Within r2SCAN with spin–orbit coupling, C23H28NO3P (P1, #1) is found to have a valence spin splitting of 0.00 meV and a conduction spin splitting of 0.00 meV.
Within r2SCAN, As3 Ge1 Y4 (Pm-3m, #221) is found to have a plasma frequency of 3.35 eV, a rms Fermi velocity of 6.34 ×10⁵ m/s and a resistivity times mean free path of 28.2 ×10⁻¹⁶ Ω m².
Within OFR2, N3 W2 Zr1 (R32, #155) (on the lattice of TiW2N3) is found to have a density of states within about 0.4 eV of the Fermi level of 0.320 states/eV per atom.
Tm5Pt4 (Pnma) was studied in r2SCAN, where its states at Fermi level with spin-orbit coupling equals 0.63 per eV per atom.